{"formula": "Mo2YF11", "sg": "Ibam, no. 72", "xc": "r2SCAN+U", "electrons per atom (filled shells, Y 4d)": 0.9, "band centre from the valence band top (filled shells, Y 4d) [eV]": -4.76, "electrons per atom (filled shells, Mo 4d)": 3.4, "band centre from the valence band top (filled shells, Mo 4d) [eV]": -3.85, "electrons per atom (filled shells, F 2p)": 5.6, "band centre from the valence band top (filled shells, F 2p) [eV]": -4.00}
{"formula": "ThCe3SrBa2RaAs8", "sg": "C2/m, no. 12", "xc": "HSE06", "computed band gap [eV]": 0.89}
{"formula": "AlGaSb2", "sg": "P-4m2, no. 115", "case": "positive charge carriers (holes)", "xc": "r2SCAN+SOC", "remark": "The undoped crystal's own electrons and holes change the coefficient by 10 μV/K or more up to 10¹⁸ per cm³ at 600 K and up to 10¹⁹ at 900 K, and the second set's often at heavier doping and lower temperature too. Those values hang on the gap, and on giving electrons and holes the same relaxation time. r2SCAN usually makes a gap too narrow. HSE06 gives these bands a gap of 0.86 eV", "highest power factor over relaxation time (300 K) [×10¹⁰ W/(m K² s)]": 4.8, "highest power factor over relaxation time (600 K) [×10¹⁰ W/(m K² s)]": 18, "highest power factor over relaxation time (900 K) [×10¹⁰ W/(m K² s)]": 38}
{"formula": "SnAlLa", "sg": "I41md, no. 109", "xc": "r²SCAN", "plasma frequency [eV]": 1.32, "rms Fermi velocity [×10⁵ m/s]": 3.97, "resistivity times mean free path [×10⁻¹⁶ Ω m²]": 124, "lowest plasma frequency [eV]": 1.21, "highest plasma frequency [eV]": 1.37, "resistivity times mean free path along best axis [×10⁻¹⁶ Ω m²]": 118}
{"formula": "CsClF", "sg": "I4/mmm, no. 139", "xc": "DD-r2SCANH", "computed band gap [eV]": 6.97}
{"formula": "Na2KCsTe2", "sg": "P-3m1, no. 164", "xc": "MACE-MPA-0 (machine-learned potential)", "remark": "without LO-TO splitting", "top optical phonon [cm-1]": 163}
{"formula": "Ir2ZrSiGe", "sg": "I4mm, no. 107", "case": "-3% uniaxial strain along [001]", "xc": "r²SCAN", "density of states within about 0.4 eV of the Fermi level [states/eV per atom]": 0.344, "energy relative to the unstrained cell [meV/atom]": 13.58, "uniaxial stress, positive in tension [GPa]": -9.066}
{"formula": "K2NaScF6", "sg": "I4/m", "xc": "r²SCAN", "quadrupole coupling size (Na) [MHz]": 0.225, "highest NQR line (Na) [MHz]": 0.113, "field gradient Vzz (Sc) [×10²¹ V/m²]": 0.22, "field gradient's asymmetry (Sc)": 0.00, "quadrupole coupling size (Sc) [MHz]": 1.18, "highest NQR line (Sc) [MHz]": 0.254}
{"formula": "Cu3AsSe4", "sg": "I-42m", "case": "+1.6% uniaxial strain along [001], other dimensions held", "xc": "PBEsol", "lowest optical phonon at the zone centre (negative if imaginary) [cm⁻¹]": 64.67}
{"formula": "BiMgSr2Sb", "sg": "Cmc21, no. 36", "xc": "r2SCAN+rVV10", "energy above hull [meV/atom]": 0.0, "cohesive energy [eV/atom]": 3.26, "density [g/cm³]": 5.14, "formation energy with spin-orbit coupling [eV/atom]": -1.034}
{"formula": "NpTh2Rb3N6", "sg": "C2/m, no. 12", "xc": "r²SCAN", "electron mass (at 6° from [101]) [m_e]": 31}
{"formula": "antiperovskite SnSr3O", "sg": "Pm-3m, no. 221", "case": "+2.4% biaxial strain in the (001) plane, other dimensions held", "xc": "r²SCAN", "lowest optical phonon at the zone centre (negative if imaginary) [cm⁻¹]": 73.61}